Computed values

## NaSi2N3 (Cmc21)
PBE results
unit cell volume: 259.0 Å³
number of atoms in the cell: 24

## AlMn₅ (No. 123)
r²SCAN results
unit cell volume (6 atoms): 84.12 Å³

## NaBiS2 (R-3m)
r²SCAN results
unit cell volume (hexagonal axes, 12 atoms): 287.1 Å³
volume per atom: 23.93 Å³

## Co₃Fe₂Pt₃ (No. 99)
PBEsol results
unit cell volume: 100.3 Å³
number of atoms in the cell: 8
volume per atom: 12.54 Å³

## HgMgO₆Zn₄ (No. 8)
AM05 results
unit cell volume: 306.9 Å³
number of formula units Z: 2

## sodium sulphite (Na₂SO₃) (No. 147)
SCAN results
unit cell volume (Z = 2): 152.5 Å³

## Ge₃PrRh (No. 107)
r²SCAN results
unit cell volume (Z = 2): 195.8 Å³

## NiAs-type AlAs (P63/mmc)
HISS results
unit cell volume (Z = 2): 70.92 Å³

## CrMoV₂ (No. 123)
PBEsol results
unit cell volume: 51.93 Å³
number of formula units Z: 1

## Pb4Al6O12Te (I-43m)
r²SCAN results
unit cell volume (Z = 2): 834.2 Å³
volume per atom: 18.13 Å³

## Zr6FeSn2 (P-62m)
r²SCAN results
unit cell volume (9 atoms): 192.7 Å³
volume per atom: 21.41 Å³

## C₅Nb₃Ta₂ (No. 166)
PBE results
unit cell volume (hexagonal axes): 337.2 Å³
number of formula units Z: 3

## GeS₃Tl₂ (No. 2)
r²SCAN+rVV10 results
unit cell volume: 316.7 Å³
number of formula units Z: 2
volume per atom: 26.39 Å³

## Sc5SbBi4 (Immm)
LDA results
unit cell volume (Z = 2): 500.0 Å³

## GaNiSc₂ (No. 123)
PBEsol results
unit cell volume: 67.04 Å³
number of atoms in the cell: 4

## Mo4Rh3Pt (Cmm2)
HSE06 results
unit cell volume (16 atoms): 230.1 Å³

## Bi₂ILaTe₄ (No. 160)
optB86b-vdW results
unit cell volume (hexagonal axes): 891.6 Å³
number of formula units Z: 3

## S₅SbTa (No. 107)
PBE results
unit cell volume: 525.6 Å³
number of formula units Z: 2

## 4H-silicon carbide
PBEsol results
unit cell volume (Z = 4): 82.67 Å³

## Fe₄MnV₅ (No. 123)
rVV10 results
unit cell volume (10 atoms): 120.5 Å³
volume per atom: 12.05 Å³

## AgAu₁₄Pd (No. 38)
r²SCAN results
unit cell volume: 555.5 Å³
number of formula units Z: 2

## Pd₃W (No. 139)
TM results
unit cell volume: 117.4 Å³
number of atoms in the cell: 8

## bcc tin (No. 229)
LDA results
unit cell volume (2 atoms): 50.70 Å³
volume per atom: 25.35 Å³

## Mn₂NbO₆Sb (No. 63)
PBE+U results
unit cell volume: 639.6 Å³
number of formula units Z: 4

## AgCdCsS₂ (No. 119)
BLYP results
unit cell volume (10 atoms): 301.0 Å³
volume per atom: 30.10 Å³

## Cd₂GeLi (No. 216)
r²SCAN results
remark: doubtful
unit cell volume: 311.9 Å³
number of atoms in the cell: 16

## CaMgPb (No. 216)
r²SCAN results
unit cell volume (12 atoms): 370.3 Å³

## CoMoTaTi (No. 216)
EAM (force field) results
unit cell volume (Z = 4): 250.1 Å³

## ordered Ca₀.₅Sr₀.₅TiO₃ (No. 25)
r²SCAN+rVV10 results
unit cell volume: 116.8 Å³
number of atoms in the cell: 10

## Al₃CuNiPt (No. 156)
EAM (force field) results
unit cell volume (Z = 1): 82.05 Å³

## AuBaGaZn₂ (No. 107)
r²SCAN results
unit cell volume: 222.1 Å³
number of formula units Z: 2

## HfMo₄Ta (No. 65)
HSE06 results
unit cell volume (Z = 2): 199.5 Å³
volume per atom: 16.63 Å³